Calculated properties

- ZnZr₂La [P4/mmm]: r²SCAN in-plane ρλ product 15.61 10⁻¹⁶ Ω m², ρλ figure of merit for c-axis transport 26.68 10⁻¹⁶ Ω m²
- dititanium carbide (Ti₂C) [P3̄m1]: r²SCAN in-plane ρλ product 11.61 10⁻¹⁶ Ω m², ρλ figure of merit for c-axis transport 23.90 10⁻¹⁶ Ω m², energy per atom referenced to the Fd3̄m structure 47.13 meV per atom